DFT results

When a Br_O center (5-fold site) in paraelectric BaAl2O4 (12.5% Br doping) is calculated with DFT-HSE06 (remark: doubtful: the result may have an error that comes from the set-up or the analysis), the average bond length at the dopant site (2 nearest neighbors) is 2.939 Å.